Calculated properties

With DFT-PBEsol, we obtain for CrAl (Cmcm, no. 63) a mass density of 5.069 g/cm^3, a mean nearest-neighbour distance of 2.448 angstrom, a unit-cell parameter a of 2.549 angstrom, a b of 9.728 angstrom, a cell parameter along the c axis of 4.173 angstrom and an average Al-site bond length (2 nearest neighbors) of 2.484 angstrom. Calculations on BaBiO(AsO4) (C2/m) with DFT-r2SCAN yield a pressure derivative of the band gap of 31.0 meV/GPa, a calculated band gap volume deformation potential of -1.69 eV and a B of 54.6 GPa.